Computed values

r2SCAN meta-GGA run on Ti5MoZn4 [P4/mmm, no. 123] finished: volume of the unit cell (10 atoms) = 155.7 Å³, volume per atom = 15.57 Å³
r2SCAN meta-GGA run on Fe5Co4Si [Cmmm, no. 65] finished: volume of the unit cell = 226.0 Å³, number of formula units Z = 2, volume per atom = 11.30 Å³
BEEF-vdW run on Sr2N2H [C2/c, no. 15] finished: volume of the unit cell = 373.7 Å³, number of formula units Z = 4
DFT (PBEsol) run on Pb4CdTe2S3 [Immm, no. 71] finished: volume of the unit cell = 555.0 Å³, number of formula units Z = 2
r2SCAN meta-GGA run on apatite-type Pb3Y2Si3O12 finished: volume of the unit cell (Z = 2) = 560.0 Å³
rev-vdW-DF2 run on Ni2PCl [P4mm, no. 99] finished: volume of the unit cell (Z = 1) = 65.10 Å³
HSE06 hybrid DFT run on ZnLa2 [P4/mmm, no. 123] finished: volume of the unit cell = 185.8 Å³, number of formula units Z = 2
r2SCAN+U run on MgZn4Co6O16 [Cm, no. 8] finished: volume of the unit cell (Z = 2) = 528.1 Å³
PET-OMat-S (machine-learned potential) run on EuTe [Fm-3m, no. 225] finished: volume of the unit cell (8 atoms) = 281.6 Å³
DFT (PBEsol) run on HgSiBi2 [P3m1, no. 156] finished: volume of the unit cell (4 atoms) = 135.4 Å³, volume per atom = 33.85 Å³
r2SCAN meta-GGA run on ScMgSn [P4/nmm] finished: volume of the unit cell = 138.1 Å³, number of atoms in the cell = 6
r2SCAN meta-GGA run on Zr3NiRu2Ga3 [P-62m, no. 189] finished: volume of the unit cell (Z = 1) = 147.8 Å³
optB88-vdW run on atokite (Pd3Sn) finished: volume of the unit cell (4 atoms) = 65.73 Å³
r2SCAN meta-GGA run on BaSrAl4 [Imm2, no. 44] finished: volume of the unit cell (12 atoms) = 315.3 Å³
r2SCAN+rVV10 run on CoTi2Te5 [P-3m1, no. 164] finished: volume of the unit cell (Z = 10) = 2046 Å³
PET-OMat-S (machine-learned potential) run on Ti2PtSiGe [I4/m] finished: volume of the unit cell = 618.2 Å³, number of formula units Z = 8
MACE-MPA-0 (machine-learned potential) run on Ba2Ag2Bi2Se3S3 [Pm, no. 6] finished: volume of the unit cell = 344.4 Å³, number of formula units Z = 1
rVV10 run on Sc3BiSe4Te2 [Cm, no. 8] finished: volume of the unit cell = 559.6 Å³, number of atoms in the cell = 20, volume per atom = 27.98 Å³
r2SCAN meta-GGA run on CaPtZn [Pnma, no. 62] finished: volume of the unit cell (12 atoms) = 235.7 Å³
r2SCAN+rVV10 run on Ga7P7H3Cl3 [Cm, no. 8] finished: volume of the unit cell (40 atoms) = 787.2 Å³, volume per atom = 19.68 Å³
HSE06 hybrid DFT run on Ca2Ta2O7 [Imma, no. 74] finished: volume of the unit cell = 570.2 Å³, number of formula units Z = 4
DFT (PBEsol) run on In2NP [Pmn21, no. 31] finished: volume of the unit cell = 158.7 Å³, number of formula units Z = 2
HSE06 hybrid DFT run on MgPd5Zn2 [I4/mmm, no. 139] finished: volume of the unit cell (Z = 2) = 236.0 Å³
DFT (PBEsol) run on tausonite (SrTiO3) finished: volume of the unit cell (5 atoms) = 58.98 Å³